{"formula": "LiSr2Be(B2O5)(BO3)", "sg": "P2_1/c, monoclinic", "xc": "r2SCAN meta-GGA", "energy spacing of the two uppermost valence bands [eV]": 0.00}
{"formula": "Y3O4Br", "sg": "Cmcm, orthorhombic", "case": "Y-site Tb, 8f site at (0, 0.31, 0.6), most favorable growth conditions for the defect", "xc": "r²SCAN with HSE06 band edges", "E_f(q = 0, EF = E_VBM) [eV]": 0.07, "E_f(q = -1, EF = E_VBM) [eV]": 6.00, "E_f(q = -2, EF = E_VBM) [eV]": 12.40}
{"formula": "Tb2SiCl2", "sg": "P-3m1", "case": "interstitial Tb, in the growth that favours it most", "xc": "r²SCAN+rVV10 with HSE06 band edges", "remark": "further charges may be stable", "formation energy with the Fermi level at midgap [eV]": 0.89}
{"formula": "Hf3B2Bi", "sg": "P63/mmc", "xc": "r2SCAN meta-GGA", "mean atoms-in-molecules (AIM) charge on Hf [e]": 1.65, "mean atoms-in-molecules (AIM) charge on B [e]": -2.05, "mean atoms-in-molecules (AIM) charge on Bi [e]": -0.86}
{"formula": "CuTi2Te4", "sg": "Fd-3m, cubic", "xc": "r²SCAN+rVV10", "remark": "metallic, and in good metals electrons carry most of the heat", "K/μ": 2.65, "longitudinal sound velocity [km/s]": 4.00, "transverse sound velocity [km/s]": 2.01, "average sound velocity [km/s]": 2.25, "TD [K]": 227, "κ_min [W/m·K]": 0.51}
{"formula": "LiRh2Si2", "sg": "P4/mbm, tetragonal", "xc": "r2SCAN meta-GGA", "Im ε_inter at ħω = 3 eV": 11, "Im ε_inter at ħω = 5 eV": 6.6}
{"formula": "rhombohedral PdCoO2(01-15)/hexagonal MoC(10-10) interface", "xc": "r²SCAN+rVV10", "ideal work of separation [J/m2]": 3.44, "closest atomic contact across the interface [Å]": 1.43, "work function difference (PdCoO2 minus MoC) [eV]": -1.03}
{"formula": "MgSiAsP", "sg": "Cc, monoclinic", "xc": "HSE06+SOC", "equilibrium electron-hole pair density of the undoped crystal at 900 K [cm⁻³]": 4.2e+14}
{"formula": "KGdS2", "sg": "R-3m, rhombohedral", "xc": "r²SCAN+rVV10", "remark": "without LO-TO splitting", "maximum zone-center phonon frequency (no LO-TO splitting) [cm-1]": 271}
{"formula": "Mg2CdSe3 (33-1)", "sg": "Cc, monoclinic", "case": "top layer Mg2CdSe3, then Mg2CdSe3", "xc": "r²SCAN+rVV10", "surface energy averaged over both terminations [J/m2]": 0.58, "mean direction-averaged surface stress (tensile positive) [N/m]": 0.1}
{"formula": "KCu2InCl6", "sg": "R-3, rhombohedral", "xc": "r²SCAN+rVV10 shifted to the HSE06 gap", "zero-frequency electronic refractive index": 1.81, "optical dielectric constant": 3.28, "n(589 nm)": 1.87, "long-wavelength birefringence": 0.148, "optical anisotropy Δn (589 nm)": 0.194, "Abbe number (νd)": 14}
{"formula": "BiInHf2O8", "sg": "P2, monoclinic", "xc": "r2SCAN meta-GGA", "density [g/cm3]": 8.88, "formation energy ΔEcp relative to the most competing phases [meV per atom]": 41, "atomization energy per atom [eV/atom]": 5.87}
{"formula": "Ba3Sb", "sg": "P2_1/m, monoclinic", "xc": "r²SCAN+rVV10", "nearest-neighbour Ba–Sb distance [Å]": 3.46}
{"formula": "C10H24ClGaN2O2", "sg": "P-1, triclinic", "xc": "r²SCAN+rVV10", "chlorine 3p occupation number per atom": 5.5, "occupied Cl 3p band centre relative to the VBM [eV]": -2.07}
{"formula": "Mn3N", "sg": "P6_322, hexagonal", "xc": "r2SCAN meta-GGA", "density [g/cm3]": 6.29, "formation energy ΔEcp relative to the most competing phases [meV per atom]": 45, "atomization energy per atom [eV/atom]": 3.95, "density of states at the Fermi energy [per eV per atom]": 0.46}
{"formula": "keithconnite (Pd20Te7)", "xc": "r2SCAN meta-GGA", "remark": "metallic, and in good metals electrons carry most of the heat", "carrier thermal conductivity LσT at 300 K calculated with PBEsol [W/m·K]": 7.5, "K/μ": 5.37, "longitudinal sound velocity [km/s]": 3.79, "transverse sound velocity [km/s]": 1.46, "average sound velocity [km/s]": 1.66, "TD [K]": 191, "κ_min [W/m·K]": 0.56}
{"formula": "Rb2GaTe3O12", "sg": "R-3m", "xc": "r2SCAN meta-GGA", "resistivity–mean free path product along the worst axis [×10⁻¹⁶ Ω m²]": 91.3, "charge-current spin polarization Pj [%]": -100}
{"formula": "Ca4SnTe5", "sg": "I4/mmm, tetragonal", "xc": "r²SCAN+rVV10", "electron effective mass in the ab plane [mₑ]": 0.13}
{"formula": "Ti2Si2O7", "sg": "P-1", "xc": "r²SCAN+U", "cell volume per atom [A^3/atom]": 11}
{"formula": "Rb2PaI5F", "sg": "I4mm, tetragonal", "xc": "r²SCAN+rVV10 shifted to the HSE06 gap", "zero-frequency electronic refractive index": 1.79, "optical dielectric constant": 3.22, "n(589 nm)": 1.83, "long-wavelength birefringence": 0.028, "optical anisotropy Δn (589 nm)": 0.028, "Abbe number (νd)": 29}
{"formula": "Sc6InS3", "sg": "P2_1/m, monoclinic", "xc": "r2SCAN meta-GGA", "elastic shear modulus [GPa]": 34.0, "modulus of elasticity [GPa]": 88.8, "negative ratio of transverse to axial strain": 0.31, "density [g/cm3]": 3.86, "bulk modulus [GPa]": 75.7, "A^U": 1.2}
{"formula": "Rb2KAt3", "sg": "P-3m1, trigonal", "xc": "r²SCAN+rVV10", "average electron effective mass [mₑ]": 0.28}
{"formula": "GdCoGa2", "sg": "Cmmm, orthorhombic", "xc": "r2SCAN meta-GGA", "rms vibrational amplitude of Gd in the a direction at 298 K [Å]": 0.091, "rms displacement u_rms of Gd along [010] at T = 298 K [Å]": 0.085, "rms displacement of Gd along c at 298 K [Å]": 0.092, "rms vibrational amplitude of Co in the a direction at 298 K [Å]": 0.087, "rms displacement u_rms of Co along [010] at T = 298 K [Å]": 0.070, "rms displacement of Co along c at 298 K [Å]": 0.090}
{"formula": "amorphous In–Mg–O (29.8 at.% In, 12.8 at.% Mg and 57.4 at.% O)", "xc": "r²SCAN+rVV10", "remark": "a learned potential made the glass", "density [g/cm3]": 6.07}
{"formula": "Mn2Zn", "sg": "I4/mmm, tetragonal", "xc": "r2SCAN meta-GGA", "resistivity–mean free path product along the worst axis [×10⁻¹⁶ Ω m²]": 21.6}
{"formula": "MgSc5S6", "sg": "C2/m, monoclinic", "xc": "r2SCAN meta-GGA", "luminous transmittance of a 10 nm thick film [%]": 81, "hyperbolic window width [eV]": 0.00, "average interband contribution to Im(ε) in the 800–2500 nm range": 28}
{"formula": "CaTiPt2Al", "sg": "I-4m2, tetragonal", "xc": "r2SCAN meta-GGA", "titanium 3d occupation number per atom": 2.8, "centroid of the occupied Ti 3d PDOS (EF = 0) [eV]": -2.45, "platinum 5d occupation number per atom": 9.0, "centroid of the occupied Pt 5d PDOS (EF = 0) [eV]": -4.10, "aluminum 3p occupation number per atom": 2.4, "centroid of the occupied Al 3p PDOS (EF = 0) [eV]": -3.52}
{"formula": "ZnSb2H4F16", "sg": "P-1, triclinic", "xc": "r²SCAN+rVV10", "convex hull distance ΔE_hull [meV per atom]": 0.0, "atomization energy per atom [eV/atom]": 3.58, "density [g/cm3]": 3.92, "formation energy per atom including spin-orbit coupling [eV/atom]": -2.236}
{"formula": "LiMnCl6", "sg": "C2/m, monoclinic", "xc": "r²SCAN+rVV10", "min. optical phonon freq. at Γ (imag. as negative) [cm-1]": 15.26}
{"formula": "CaMgNiH4", "sg": "P2_13, cubic", "xc": "r2SCAN meta-GGA", "remark": "signs depend on the cell's orientation", "piezoelectric coefficient e14 [C m⁻²]": -0.54}
{"formula": "Pt3Sn(111) coating on polar orthorhombic hafnia-type ZrO2(210)", "xc": "r²SCAN+rVV10", "remark": "this method failed a lab check: a work of adhesion's change between two substrates", "ideal work of separation [J/m2]": 1.28, "Wad (capped at 2γ_metal) [J/m2]": 1.28, "contact angle θ [deg]": 105}
{"formula": "K3AgCd2F9", "sg": "P-3m1", "xc": "r2SCAN meta-GGA", "mean-field ordering temperature [K]": 233, "Curie–Weiss temperature [K]": 233, "bandwidth of spin-wave excitations [meV]": 185}